DFT results

Compound  Symmetry  Theory  Result
K₆BiF₁₂  R-3  DFT-r2SCAN  nearest neighbours (Bi–F) 2.01 Å; nearest neighbours (K–F) 2.52 Å
Nb₂V₄Co₃N₃  C2/c  DFT-r2SCAN  nearest neighbours (V–N) 1.94 Å; nearest neighbours (Nb–N) 2.25 Å; nearest neighbours (Co–Co) 2.49 Å
Cu2MgF6  Pnnm  r2SCAN+U  nearest neighbours (Cu–F) 1.89 Å; nearest neighbours (Mg–F) 1.97 Å
Mn2HfTiO6  R3  r2SCAN+U  nearest neighbours (Ti–O) 1.90 Å; nearest neighbours (Hf–O) 2.01 Å; nearest neighbours (Mn–O) 2.10 Å
TiPd₇Cu₄  P-3m1  DFT-r2SCAN  nearest neighbours (Cu–Cu) 2.48 Å; nearest neighbours (Ti–Pd) 2.49 Å; nearest neighbours (Pd–Cu) 2.55 Å
Na3ScI4Br2  C2  r2SCAN+rVV10  nearest neighbours (Sc–Br) 2.67 Å; nearest neighbours (Sc–I) 2.89 Å; nearest neighbours (Na–Br) 2.92 Å
RbAgMnCl₄  P2₁/m  r2SCAN+U+rVV10  nearest neighbours (Mn–Cl) 2.34 Å; nearest neighbours (Ag–Cl) 2.56 Å; nearest neighbours (Rb–Cl) 3.23 Å
V₂ZnAl  P4/mmm  DFT-r2SCAN  nearest neighbours (Al–Al) 2.67 Å; nearest neighbours (V–V) 2.67 Å; nearest neighbours (Zn–Zn) 2.67 Å
Rb₂CdBr₄  P2₁/m  r2SCAN+rVV10  nearest neighbours (Cd–Br) 2.58 Å; nearest neighbours (Rb–Br) 3.40 Å
CsKCdCl₄  P2₁/m  r2SCAN+rVV10  nearest neighbours (Cd–Cl) 2.44 Å; nearest neighbours (K–Cl) 3.12 Å; nearest neighbours (Cs–Cl) 3.36 Å
Pd2CuIn3  P4/mmm  DFT-r2SCAN  nearest neighbours (Cu–In) 2.80 Å; nearest neighbours (Pd–In) 2.82 Å
MgGa₂F₆  C2/c  DFT-r2SCAN  nearest neighbours (Ga–F) 1.89 Å; nearest neighbours (Mg–F) 1.91 Å
C₅H₄INO  P2₁/c  r2SCAN+rVV10  nearest neighbours (H–N) 1.03 Å; nearest neighbours (C–H) 1.08 Å; nearest neighbours (C–O) 1.24 Å; nearest neighbours (C–N) 1.34 Å; nearest neighbours (C–C) 1.40 Å; nearest neighbours (C–I) 2.08 Å
Cr₃Ir₇  C2/m  DFT-r2SCAN  nearest neighbours (Cr–Ir) 2.64 Å; nearest neighbours (Ir–Ir) 2.68 Å
ordered MnGa₀.₂₅Al₀.₇₅  Pmmm  DFT-r2SCAN  nearest neighbours (Mn–Al) 2.66 Å; nearest neighbours (Mn–Ga) 2.66 Å
Au₃NbTe₂Se₂  Cmm2  r2SCAN+rVV10  nearest neighbours (Nb–Se) 2.49 Å; nearest neighbours (Au–Se) 2.59 Å; nearest neighbours (Au–Te) 2.67 Å